formula & symmetry & theory & result \\
\hline
In3Bi2 & #164 & DFT (PBEsol) & unit cell volume 157.1 Å³; number of atoms in the cell 5; volume per atom 31.41 Å³ \\
ZrCd3 & Pm-3m & SevenNet-0 (machine-learned potential) & unit cell volume 87.05 Å³; number of formula units Z 1 \\
HfZr3Au2 & #99 & DFT (r2SCAN) & unit cell volume 125.6 Å³; number of formula units Z 1; volume per atom 20.94 Å³ \\
Sr2SiH8 & C2/m & DFT (r2SCAN) & unit cell volume 286.0 Å³; number of atoms in the cell 22 \\
AlGa2P3 & #44 & DFT (PBEsol) & unit cell volume (Z = 2) 242.6 Å³; volume per atom 20.22 Å³ \\
Zr4CN3 & #221 & DFT (r2SCAN) & unit cell volume 98.50 Å³; number of atoms in the cell 8 \\
Mn2HfMoO6 & #146 & r2SCAN+U & unit cell volume (hexagonal axes) 353.4 Å³; number of formula units Z 3 \\
Sc4ZrP5 & #194 & DFT (r2SCAN) & unit cell volume (Z = 2) 374.0 Å³ \\